DFT results

Calculations on MoO3·H2O [P21] with r2SCAN+rVV10 yield a calculated direct band gap of 2.30 eV.

With r²SCAN, we obtain for Ni2BaGe2 [Pnma] a formation energy from the elements of -0.53 eV atom⁻¹.

With r²SCAN, we obtain for ZnCu2Zr [Fm-3m] a DOS within ~0.2 eV of E_F of 0.323 states/eV per atom and a mean Fermi velocity ⟨v_F⟩ of 5.888 10⁵ m/s.

With PBE, we obtain for PtTaSi [P21/m] a density of 14.53 g/cc, a ΔE vs. competing phases of 29 meV atom⁻¹, a cohesive energy of 6.76 eV atom⁻¹ and an electronic density of states at the Fermi level N(E_F) of 0.56 per eV per atom.

Calculations on AlW8Ge [R-3m] with PBE yield a density of 16.48 g/cc, a ΔE vs. competing phases of 119 meV atom⁻¹, a cohesive energy of 7.34 eV atom⁻¹ and an electronic density of states at the Fermi level N(E_F) of 0.50 per eV per atom.

Calculations on MnF3 [Fmmm] with r2SCAN+U yield a calculated direct band gap of 2.01 eV.

Calculations on the Ir3Ce(1 1 1) surface [Pm-3m] with PBE yield a WF of 3.82 eV.

With PBE, we obtain for BaAu2S2 [I4/mmm] a lowest zone-centre optic mode frequency (negative when imaginary) of -104.4 cm^-1.

With PET-MAD-S 1.6 (machine-learned potential), we obtain for InScN2 [P3m1] a formation energy from the elements of -1.02 eV atom⁻¹.

With the RPA on formation and cohesion (on PBEsol's orbitals), we obtain for Sn2Cd2Ba [I4/mmm] (remark: from white Sn) a ΔE_f^RPA of -0.46 eV atom⁻¹.

With r²SCAN, we obtain for CrSbO3 [R-3] a density of 4.78 g/cc, a ΔE vs. competing phases of -4 meV atom⁻¹ and a cohesive energy of 4.84 eV atom⁻¹.

Calculations on Ni2Mn [Pnma] (double counting: fixed, kelvin: 600) with PBEsol+DMFT at 600 K with a fixed double counting, paramagnetic yield a paramagnetic DMFT band gap of 0.0 eV, a largest persistent on-site moment along one axis in the paramagnetic DMFT solution of 3.5 μ_B and a largest equal-time local moment ⟨m_z²⟩^(1/2) from dynamical mean-field theory (DMFT) of 3.67 μ_B.

With r²SCAN, we obtain for Pb4Pd3Na2 [R-3m] a cell volume per atom of 24.0 Å³/atom.

With r²SCAN, we obtain for GaLaO3 [R-3c] (on the lattice of LaAlO3) an average nearest-neighbor distance of 2.011 Å and an average nearest-neighbor distance at the 6-coordinate Ga site of 1.917 Å.

Calculations on KMgCl3 [P4/mbm] with G0W0 with the Bethe-Salpeter equation (from r2SCAN) (remark: estimated for the indirect exciton, with the direct one at 7.53 eV) yield a calculated E_g^opt (G0W0+BSE) of 7.24 eV.

Calculations on Al3Ga3O6N2 [R-3m] with r²SCAN yield a formation energy from the elements of -2.21 eV atom⁻¹.